Calculations on TaCu3Te3S in R3m, rhombohedral (temperature: 300 K) with r²SCAN+rVV10 yield a cutoff frequency for 50% of the phonon heat transport of 34 cm⁻¹ and a cutoff frequency for 90% of the phonon heat transport of 57 cm⁻¹.